r2SCAN+rVV10 gives cubic double perovskite AgBr6Cs2In a cell volume per atom of 32.9 Å³ per atom. PBE+D3(BJ) gives a 2D slab of Se4SnV (P2/m) (2 monolayers) a cleaving energy of 0.48 J m-2.